Simulation summary

* orthorhombic SrSnO3(010)/orthorhombic BaTiO3(100) heterojunction: r2SCAN+rVV10 with HSE06 band edges valence-band offset (SrSnO3 minus BaTiO3) -0.413 eV, conduction-band offset (SrSnO3 minus BaTiO3) -0.354 eV
* F-43m ZnTe(100) on I-42d ZnSnSb2(100), fit 3: r2SCAN+rVV10 with dielectric-dependent hybrid r2SCAN band edges (remark: not checked against measurements) valence-band offset (ZnTe minus ZnSnSb2) -0.65 eV, conduction-band offset (ZnTe minus ZnSnSb2) 1.33 eV
* I-42d AgAlTe2(101) on P-3m1 HfS2(0001): r2SCAN+rVV10 with HSE06 band edges valence-band offset (AgAlTe2 minus HfS2) 1.18 eV, conduction-band offset (AgAlTe2 minus HfS2) 1.30 eV
* F-43m InP(111)B on R3m MoS2(0001): r2SCAN+rVV10 with HSE06 band edges valence-band offset (InP minus MoS2) 0.82 eV, conduction-band offset (InP minus MoS2) 0.79 eV
* cubic BaZrO3(100)/monoclinic BiSe2(100) heterojunction: r2SCAN+rVV10 with HSE06 band edges valence-band offset (BaZrO3 minus BiSe2) -1.83 eV, conduction-band offset (BaZrO3 minus BiSe2) 1.90 eV
* I-42d ZnSiAs2(100) on P-4m2 InGaP2(001) [zincblende (100)], fit 4: r2SCAN+rVV10 (remark: not checked against measurements) valence-band offset (ZnSiAs2 minus InGaP2) 0.24 eV, conduction-band offset (ZnSiAs2 minus InGaP2) 0.18 eV
* cubic CuI(110)/orthorhombic GeS(100) heterojunction, lattice match 2: r2SCAN+rVV10 with HSE06 band edges valence-band offset (CuI minus GeS) 0.934 eV, conduction-band offset (CuI minus GeS) 1.80 eV
* P-4m2 InGaAs2(100) [zincblende (110)] on Cmcm MgTi2O5(001): r2SCAN+rVV10 with HSE06 band edges valence-band offset (InGaAs2 minus MgTi2O5) 2.80 eV, conduction-band offset (InGaAs2 minus MgTi2O5) -1.09 eV
* Fm-3m CsF(100) on P63/mmc WSe2(0001): r2SCAN+rVV10 with HSE06 band edges valence-band offset (CsF minus WSe2) -1.73 eV, conduction-band offset (CsF minus WSe2) 4.20 eV
* Fm-3m BaS(100) on Ia-3 In2O3(100): r2SCAN+rVV10 with HSE06 band edges valence-band offset (BaS minus In2O3) 1.79 eV, conduction-band offset (BaS minus In2O3) 2.25 eV
* trigonal La2O3(01-11)/TiO2(100) [P42/mnm] heterojunction: r2SCAN+rVV10 with HSE06 band edges valence-band offset (La2O3 minus TiO2) 0.750 eV, conduction-band offset (La2O3 minus TiO2) 2.65 eV
* cubic CaO(100)/monoclinic In2Ge2O7(110) heterojunction, lattice match 2: r2SCAN+rVV10 with HSE06 band edges valence-band offset (CaO minus In2Ge2O7) 1.19 eV, conduction-band offset (CaO minus In2Ge2O7) 2.63 eV